Simulation summary

Formula; Space group; System; Theory; Remark; Result
ytterbium dihydride (YbH₂); Fm3̄m; -; r2SCAN; -; density of states at the Fermi level with spin-orbit coupling 1.55 per eV per atom
Sr₂PdSn₂O₈; C2/m; -; r2SCAN; -; "shortest Pd–O distance 2.01 Å; shortest Sn–O distance 2.04 Å; shortest Sr–O distance 2.44 Å"
Fe₆Co; R3̄; -; r2SCAN; -; "plasma energy ħω_p 6.15 eV; v_F,rms 5.10 ×10⁵ m/s; electrical resistivity times electron MFP 9.02 ×10⁻¹⁶ Ω m²; plasma frequency along the direction where it is lowest 6.11 eV; max. plasma freq. 6.22 eV; resistivity × MFP along the best axis 8.97 ×10⁻¹⁶ Ω m²"
PdRhO₂ delafossite; -; -; r2SCAN; -; "interband part of Im ε(ω) at a photon energy of 3 eV 9.3; interband part of Im ε(ω) at a photon energy of 5 eV 4.5"
SnIrS; P2₁/c; -; HSE06 + spin-orbit coupling; -; "intrinsic Seebeck coefficient along the direction of highest electrical conductivity at 600 K 440 μV/K; intrinsic Seebeck coefficient along the direction of highest electrical conductivity at 900 K 303 μV/K; undoped Seebeck coefficient along the second-best conducting direction at 600 K -178 μV/K; undoped Seebeck coefficient along the second-best conducting direction at 900 K -118 μV/K; undoped Seebeck coefficient along the third-best conducting direction at 600 K -229 μV/K; undoped Seebeck coefficient along the third-best conducting direction at 900 K -166 μV/K"
Cs₂BaBe₂F₈; R3̄m; -; r²SCAN shifted to the HSE06 gap; -; "threshold energy for direct absorption of 1 per micrometer 9.53 eV; computed optical absorption onset relative to E_g 0.08 eV; threshold energy for direct absorption of 10 per micrometer 10.30 eV; direct-transition absorption coefficient α(589 nm) 0.00 per μm; ideal solar cell efficiency for a 0.5 μm thick absorber with direct absorption only 0.0 %"
Cu₄Ge; I4/m; -; r2SCAN; -; "T_c (μ* = 0.10) 0.00 K; T_c (μ* = 0.16) 0.00 K"
MgHfN₂; P3m1; -; PBEsol; -; computed direct band gap 3.157 eV
TiPt₆In; P4/mmm; -; r2SCAN; -; "real part of the relative permittivity at 633 nm 11; Im(ε) at 633 nm 38"
ScIrGa₂; -; (110) film, about 8 Å thick (on the ordered crystal's own axes), with Y for the outermost Sc; PBEsol; -; DOS near E_F (about ±0.2 eV) 0.567 states/eV per atom
Cr2F5; C2/c; -; r²SCAN+U and HSE06; -; "ion-clamped dielectric constant 2.47; phonon contribution to the static permittivity 2.90; optical index n 1.57; birefringence Δn 0.036; below-gap reflectance 0.049; electronic polarizability 7.02 Å³ per formula unit"
Sr₃In₂P₄; Pnnm; phosphorus on the indium site, in the growth that favours it most; r²SCAN+rVV10 with HSE06 band edges; further charges may be stable; defect formation energy at mid-gap 1.81 eV